compound & space group & system & theory & remark & surface energy per unit area [J/m²] \\
\hline
LiCuIn$_2$Se$_4$ (110) & #82 & - & r²SCAN+rVV10 & - & 0.91 \\
Mg$_3$In$_2$Se$_6$ (11$\bar{2}$0) & #146 & - & r²SCAN+rVV10 & - & 0.54 \\
Ba2PdPH & P21/m & (010) surface, 8.8 Å film & MS2 & doubtful: it includes the strain energy of another functional's geometry & 0.54 \\
LaIr$_2$GeP (100) & #129 & film thickness 4.1 Å & r2SCAN & - & 1.21 \\